Simulation summary

crystal & space group & theory & result \\
\hline
orthorhombic CaZrO$_{3}$ & Pnma & HSE06 & cell volume (20 atoms) 257.0 Å³ \\
Al2 Hf1 O6 Pb1 & I$\bar{4}$2m & MACE-MPA-0 (machine-learned potential) & cell volume (20 atoms) 214.1 Å³; volume per atom 10.70 Å³ \\
C1 Ge4 Si3 Sn2 & Cm & PBEsol & cell volume (Z = 2) 418.8 Å³ \\
Gd2FeC2Br & Amm2 & PBE & cell volume 220.4 Å³; number of formula units Z 2 \\
wolframite-type InVO4 & P2/c & SevenNet-0 (machine-learned potential) & cell volume 138.8 Å³; number of atoms in the cell 12; volume per atom 11.57 Å³ \\
C1 Ga3 N3 Si1 & Pm & r²SCAN & cell volume 88.24 Å³; number of atoms in the cell 8 \\
Mn2 Na2 S3 & C2/c & r2SCAN+rVV10 & cell volume (56 atoms) 1160 Å³ \\
O6 Pb1 Sr2 Ti1 & Amm2 & PBE & cell volume 289.8 Å³; number of formula units Z 2; volume per atom 14.49 Å³ \\
O3 V2 & Ia$\bar{3}$ & r²SCAN & cell volume 818.4 Å³; number of formula units Z 16 \\
Au6 Sn1 Zn8 & R$\bar{3}$ & r²SCAN & cell volume (hexagonal axes) 803.7 Å³; number of atoms in the cell 45; volume per atom 17.86 Å³ \\
Al4 As5 B1 & I$\bar{4}$ & GFN1-xTB (tight binding) & cell volume (Z = 2) 391.6 Å³ \\
Al2 Si2 Sr1 & P$\bar{3}$m1 & PBE & cell volume 114.2 Å³; number of atoms in the cell 5 \\